[r2SCAN+rVV10] Ga₂SrSe₄ (No. 66): second-order elastic constant C11 = 98.7 GPa, second-order elastic constant C12 = 19.7 GPa, second-order elastic constant C13 = 18.5 GPa, second-order elastic constant C22 = 60.1 GPa, second-order elastic constant C23 = 17.5 GPa, second-order elastic constant C33 = 61.7 GPa
[r2SCAN] GaCoLa (No. 12): second-order elastic constant C44 = 44.7 GPa, second-order elastic constant C55 = 23.6 GPa, second-order elastic constant C66 = 61.8 GPa, second-order elastic constant C15 = 3.7 GPa, second-order elastic constant C35 = -33.1 GPa
[r2SCAN+rVV10] AuRbI₆ (No. 2): second-order elastic constant C45 = 3.5 GPa, second-order elastic constant C46 = -0.3 GPa, second-order elastic constant C56 = 2.9 GPa
[r2SCAN] Al₂Pd₂Sc (No. 12): second-order elastic constant C44 = 45.5 GPa, second-order elastic constant C55 = 47.9 GPa, second-order elastic constant C66 = 52.9 GPa, second-order elastic constant C15 = -18.7 GPa, second-order elastic constant C25 = -14.8 GPa, second-order elastic constant C35 = -22.4 GPa